First-principles data

In1 Sn1 Zr2 (P4/mmm, #123)
functional: SG4
unit cell volume (Z = 1): 85.82 Å³

S1 Se5 Sn1 Ti2 (Cm, #8)
functional: SCAN+rVV10
volume of the unit cell: 421.0 Å³
number of atoms in the cell: 18